First-principles data

MgZnS2 in P-4m2, Al on Zn's site, in the growth that favours it most | r2SCAN with HSE06 band edges | defect formation enthalpy with the Fermi energy at midgap: -0.52 eV
rock-salt potassium hydride, strontium substituting for potassium, in equilibrium with the phases into which the crystal would decompose | r2SCAN with HSE06 band edges | defect formation enthalpy with the Fermi energy at midgap: -0.46 eV
trigonal AlGeP in P3m1, trigonal, sulfur substituting for phosphorus, site 1b at 1/3 2/3 0.08, in the growth that favours it most | r2SCAN with HSE06 band edges (remark: further charges may be stable) | defect formation enthalpy with the Fermi energy at midgap: 0.70 eV
tetragonal hafnium(IV) silicate (HfSiO₄) in I4₁/amd, tetragonal, tantalum substituting for silicon, in the growth that favours it most | r2SCAN with HSE06 band edges (remark: further charges may be stable) | defect formation enthalpy with the Fermi energy at midgap: 1.60 eV
orthorhombic caesium thiocyanate (CsSCN) in Pnma, orthorhombic, chlorine substituting for sulfur, in equilibrium with the phases into which the crystal would decompose | r2SCAN+rVV10 with HSE06 band edges | defect formation enthalpy with the Fermi energy at midgap: 2.10 eV
wurtzite GaSb in P63mc, Sn on Ga's site, in the growth that favours it most | r2SCAN+rVV10 with HSE06 band edges | defect formation enthalpy with the Fermi energy at midgap: 0.56 eV
orthorhombic tungstyl chloride (WO₂Cl₂) in Pmc2₁, orthorhombic, selenium substituting for chlorine, in equilibrium with the phases into which the crystal would decompose | r2SCAN+rVV10 with HSE06 band edges (remark: further charges may be stable) | defect formation enthalpy with the Fermi energy at midgap: 1.00 eV
tetragonal CdIn₂GeAs₄ in I-42m, tetragonal, lithium substituting for cadmium, in the growth that favours it most | r2SCAN+rVV10 with HSE06 band edges | defect formation enthalpy with the Fermi energy at midgap: 0.71 eV
tetragonal AgCuAl₂Se₄ in I-42m, tetragonal, cobalt substituting for copper, in the growth that favours it most | r2SCAN with HSE06 band edges (remark: further charges may be stable) | defect formation enthalpy with the Fermi energy at midgap: 0.37 eV
SrNb2O4 in Pbcm, C on O's site, site 8e at 0.01 0.14 0.5, in the growth that favours it most | r2SCAN with HSE06 band edges | defect formation enthalpy with the Fermi energy at midgap: 2.43 eV
kieserite (MgSO₄·H₂O), oxygen vacancy, site 4e at 0 0.88 0.25, in the growth that favours it most | r2SCAN with HSE06 band edges (remark: further charges may be stable) | defect formation enthalpy with the Fermi energy at midgap: 2.13 eV
hexagonal Cs₃B₆H₁₂Se₄Br in P6₃mc, hexagonal, antisite bromine on the selenium sublattice, site 2b at 1/3 2/3 0.28, in equilibrium with the phases into which the crystal would decompose | r2SCAN with HSE06 band edges | defect formation enthalpy with the Fermi energy at midgap: 1.88 eV
AgCuGa2Se4 in I-4, N on Se's site, in the growth that favours it most | r2SCAN with HSE06 band edges | defect formation enthalpy with the Fermi energy at midgap: 2.31 eV
α-monocalcium silicate in C2/c, monoclinic, lithium substituting for calcium, site 4e at 0 0.66 0.25, in the growth that favours it most | r2SCAN with HSE06 band edges (remark: further charges may be stable) | defect formation enthalpy with the Fermi energy at midgap: 0.57 eV
hexagonal ScAl₃C₃ in P6₃/mmc, hexagonal, silicon substituting for aluminum, site 2c at 1/3 2/3 0.25, in the growth that favours it most | r2SCAN with HSE06 band edges (remark: further charges may be stable) | defect formation enthalpy with the Fermi energy at midgap: -0.19 eV
monoclinic HgCd₂S₃ in Cc, monoclinic, erbium substituting for mercury, in the growth that favours it most | r2SCAN+rVV10 with HSE06 band edges | defect formation enthalpy with the Fermi energy at midgap: 0.62 eV
wurtzite GaP in P63mc, interstitial H, in the growth that favours it most | r2SCAN with HSE06 band edges | defect formation enthalpy with the Fermi energy at midgap: 2.39 eV
ReO3-type uranic oxide, uranium self-interstitial, in equilibrium with the phases into which the crystal would decompose | r2SCAN with HSE06 band edges (remark: further charges may be stable; The perfect crystal gains by a distortion that a defect or a carrier set off in another calculation, so it is probably unstable at 0 K, and these numbers are for the undistorted form) | defect formation enthalpy with the Fermi energy at midgap: 1.23 eV
HfS2 in R-3m, Zr on Hf's site, in the growth that favours it most | r2SCAN+rVV10 with HSE06 band edges | defect formation enthalpy with the Fermi energy at midgap: 0.07 eV
TiGeTe6 in C2/m, Ge vacancy, in the growth that favours it most | r2SCAN+rVV10 with HSE06 band edges (remark: further charges may be stable) | defect formation enthalpy with the Fermi energy at midgap: 0.90 eV
rhombohedral LuBi(BO₃)₂ in R-3, rhombohedral, antisite bismuth on the lutetium sublattice, in the growth that favours it most | r2SCAN with HSE06 band edges (remark: further charges may be stable) | defect formation enthalpy with the Fermi energy at midgap: 0.08 eV
triclinic DyPSe₃S in P-1, triclinic, fluorine substituting for sulfur, in the growth that favours it most | r2SCAN+rVV10 with HSE06 band edges | defect formation enthalpy with the Fermi energy at midgap: 1.49 eV
InAl3As4 in P-43m, Si on Al's site, in the growth that favours it most | r2SCAN with HSE06 band edges (remark: further charges may be stable) | defect formation enthalpy with the Fermi energy at midgap: 0.52 eV
NdB3O6 in C2/c, F on O's site, site 8f at 0.2 0.41 0.5, in the growth that favours it most | r2SCAN with HSE06 band edges | defect formation enthalpy with the Fermi energy at midgap: 0.57 eV